Formula  Space group  Theory  Result
K3ReF8  P6_3mc  DFT-r2SCAN  magnitude of e²qQ/h at the Re site 877 MHz; highest-frequency Re NQR line 263 MHz
C8H20Cl4MoO2  P2_1/c  r2SCAN+rVV10  magnitude of e²qQ/h at the O site 10.3 MHz; highest-frequency O NQR line 2.91 MHz
Zr5InSb2  I4/mcm  DFT-r2SCAN  magnitude of e²qQ/h at the Sb site 163 MHz; highest-frequency Sb NQR line 45.2 MHz
La3Ga5HfO14  P321  DFT-r2SCAN  magnitude of e²qQ/h at the Hf site 1159 MHz; highest-frequency Hf NQR line 248 MHz
Ti4CuAuN2  P-6m2  DFT-r2SCAN  magnitude of e²qQ/h at the N site 0.102 MHz; highest-frequency N NQR line 0.077 MHz
LaCo2Ge2  I4/mmm  DFT-r2SCAN  magnitude of e²qQ/h at the Co site 32.5 MHz; highest-frequency Co NQR line 6.63 MHz; main component Vzz of the EFG tensor at Ge 9.76 ×10²¹ V/m²; η of the EFG at Ge 0.08; magnitude of e²qQ/h at the Ge site 46.2 MHz; highest-frequency Ge NQR line 7.70 MHz
RbK2SbCl6  R3  r2SCAN+rVV10  magnitude of e²qQ/h at the Sb site 20.8 MHz; highest-frequency Sb NQR line 6.24 MHz
Ba2TaO3N  Cmcm  DFT-r2SCAN  magnitude of e²qQ/h at the Ta site 261 MHz; highest-frequency Ta NQR line 50.2 MHz; main component Vzz of the EFG tensor at N -2.54 ×10²¹ V/m²; η of the EFG at N 0.20; magnitude of e²qQ/h at the N site 1.25 MHz; highest-frequency N NQR line 1.00 MHz